With HSE06, we obtain for rhombohedral NaCd2PuO6 (R3) a calculated minimum vertical gap between the valence and conduction bands of 3.00 eV.
Calculations on Nb3Rh on BP(001) with r²SCAN with HSE06 band edges (remark: this method failed its lab check) yield an n-SBH of 1.14 eV and a p-SBH of 0.80 eV.
With r²SCAN + SOC, we obtain for holes in the valence band of tetragonal BiAl2S4 (P4/nnc) a S at carrier concentration 1e+18 cm⁻³ and T = 300 K of 605 μV/K, a S at carrier concentration 1e+19 cm⁻³ and T = 300 K of 407 μV/K, a S at carrier concentration 1e+20 cm⁻³ and T = 300 K of 218 μV/K and a S at carrier concentration 1e+21 cm⁻³ and T = 300 K of 71 μV/K.
Calculations on α-triphosphorus pentanitride (C2/c) (T = 600 K) with r2SCAN yield a median free path of the heat carriers of 3.1 nm, a median phonon group velocity (heat-carrying modes) of 4.2 km/s and a median τ_ph (heat carriers) of 0.79 ps.
Calculations on Ba12As5N2 (C2/m) with r²SCAN+rVV10 yield a mean atoms-in-molecules (AIM) charge on Ba of 1.14 e, a mean atoms-in-molecules (AIM) charge on As of -1.95 e and a mean atoms-in-molecules (AIM) charge on N of -1.86 e.
Calculations on Sr3CaZn4O8 (Pm) with HSE06 (remark: doubtful: it includes the strain energy of another functional's geometry) yield a mixing energy relative to SrZnO2 and CaZnO2 in the Pnma structure of 9.181 meV/atom.
Calculations on monoclinic Sc3Ni4Zn2 (C2/m) with r2SCAN yield an enthalpy of formation of -0.4 eV per atom.
Calculations on trigonal ZrSSe (P3m1) (at p = 3 GPa) with rev-vdW-DF2 yield a volume per atom of 22 Å^3/atom.
Calculations on tetragonal U2Co2Au5Ge4 (I4/mmm) with r2SCAN yield a maximum local magnetic moment of 2.41 Bohr magnetons, a μ_0M of 0.00 T, an absolute spin polarisation at the Fermi level of 0.00 % and an energy advantage of parallel spin alignment over the best alternative arrangement of -42 meV per magnetic atom.
With r2SCAN, we obtain for orthorhombic La3Pt2Zn2Ge4 (Immm) a DOS at E_F with SOC of 0.36 per eV per atom.
Calculations on Nb on Sn's site in SnS2 (Fd-3m) with r²SCAN with HSE06 band edges (remark: further charges may be stable) yield an unpaired electron number in the q = +1 state of 0.00, an unpaired electron number in the q = 0 state of 1 and an unpaired electron number in the q = -1 state of 2.
With r2SCAN, we obtain for Pd8AuGe2 (C2/m) (+1.5% biaxial strain in the (001) plane) a longest Ge–neighbour distance in the first coordination sphere of 2.723 angstrom and a lattice strain perpendicular to the (001) planes of -1.617 %.
With SevenNet-0 (machine-learned potential), we obtain for monoclinic Zn2Sb2O7 (C2/c) a lowest ω_opt(Γ) (< 0 if imaginary) of 31.93 cm^-1.
Calculations on monoclinic Li3Bi2NpSe6 (C2/m) with r2SCAN yield an enthalpy of formation of -1.1 eV per atom.
With r²SCAN+U, we obtain for monoclinic Ra2Cr2Ti4O13 (C2/m) a principal component of the electric field gradient at the radium site of 29.9 ×10²¹ V/m², an EFG asymmetry (Ra) of 0.33, a principal component of the electric field gradient at the chromium site of 1.21 ×10²¹ V/m², an EFG asymmetry (Cr) of 0.57, a magnitude of C_Q(Cr) of 4.41 MHz and a highest Cr NQR frequency of 2.32 MHz.
Calculations on holes in scheelite-type BaWO4 (I41/a) with HSE06 + SOC yield a S at carrier concentration 1e+18 cm⁻³ and T = 900 K of 864 μV/K, a S at carrier concentration 1e+19 cm⁻³ and T = 900 K of 666 μV/K, a S at carrier concentration 1e+20 cm⁻³ and T = 900 K of 467 μV/K and a S at carrier concentration 1e+21 cm⁻³ and T = 900 K of 270 μV/K.
Calculations on tetragonal La2Pt4SnGe3 (P-4m2) with r2SCAN yield a distance between the nearest platinum and germanium atoms of 2.47 angstrom, a distance between the nearest platinum and tin atoms of 2.63 angstrom and a distance between the nearest lanthanum and platinum atoms of 3.34 angstrom.
Calculations on a-Zr–Si (79 at.% Zr and 21 at.% Si) with r2SCAN (remark: a learned potential made the glass) yield an isochoric specific heat capacity from harmonic phonons at 500 K of 0.312 J/g·K and an isochoric specific heat capacity from harmonic phonons at 600 K of 0.315 J/g·K.
With r²SCAN+rVV10, we obtain for tetragonal Rb2MgBr4(211) surface (I4/mmm) a surface energy of 0.3 J/m^2.
With HSE06, we obtain for a hydrogen interstitial (H_{i}) in triclinic SrZr(PO4)2 (P-1) an ε(-1/+1) − E_v of 4.44 eV and an E_c − ε(-1/+1) of 1.66 eV.
With r²SCAN+rVV10 with HSE06 band edges, we obtain for Zr on Er's site in CsErCdTe3 (Cmcm) an emission linewidth at 300 K for hole capture by the 0 charge state of 0.28 eV.
Calculations on monoclinic GeAsTe3 (P21/m) with r²SCAN+rVV10 yield a B_0 of 34 GPa.
Calculations on cubic Ca6MnO8 (Fm-3m) with r²SCAN+U yield a B_0 of 116 GPa.
Calculations on Ga2TeSe (P-6m2) with r²SCAN+rVV10 yield a mass per unit volume of 5.25 g/cm³, an energy above the lowest-energy combination of other phases of 32 meV/atom and a cohesion energy of 3.33 eV per atom.
Calculations on orthorhombic La2Pt3Cu (Fmmm) with r2SCAN yield an ε″ (interband, 3 eV) of 18 and an ε″ (interband, 5 eV) of 8.4.
Calculations on orthorhombic LaMg2Ga6 (Immm) with r2SCAN (remark: metallic, and in good metals electrons carry most of the heat) yield a Pugh's ratio B/G of 1.86, a longitudinal sound velocity of 4.50 km/s, a shear sound velocity of 2.52 km/s, a mean acoustic wave velocity of 2.80 km/s, a Θ_D of 305 K and a minimum lattice thermal conductivity κ_min of 0.71 W/m-K.
Calculations on P4O7Se (P-1) with r²SCAN+rVV10 yield a mean Bader basin volume V_Bader of P of 9.6 Å3, a mean Bader basin volume V_Bader of O of 15.9 Å3 and a mean Bader basin volume V_Bader of Se of 36.8 Å3.
With PBEsol+DMFT, we obtain for Ge substituting for Pt in L12 CrPt3 (Pm-3m) (16.7% Ge) a largest long-lived d-shell local moment in the paramagnetic state of 3.684 Bohr magnetons and a largest equal-time local magnetic moment of any d shell of 3.884 Bohr magnetons.
Calculations on PbY2Mn3Te14 (P4mm) with r²SCAN+rVV10 yield a maximum local magnetic moment of 4.45 Bohr magnetons, a μ_0M of 0.09 T, an absolute spin polarisation at the Fermi level of 14 % and an energy advantage of parallel spin alignment over the best alternative arrangement of -263 meV per magnetic atom.
With r²SCAN+rVV10, we obtain for monoclinic RbTaS3 (P21/m) a calculated smallest same-k valence-to-conduction gap with SOC of 1.07 eV.
Calculations on tetragonal Ca2FeIr4Si3 (P-4m2) with r²SCAN + SOC yield an anisotropy constant K of 2.59 MJ/m³ and a magnetocrystalline energy of 2.7 meV per magnetic atom.
With r2SCAN, we obtain for the (120) surface of TiV5 (P-1) a surface energy of 2.2 J/m^2.